Simulation summary

compound, space group, method, result
GaMo2Ti, Fm-3m, r2SCAN, cell volume V (16 atoms) 246.1 Å³; volume per atom 15.38 Å³
SrB2O4 (strontium metaborate), I-4, r2SCAN, cell volume V 144.3 Å³; number of formula units Z 2; volume per atom 10.31 Å³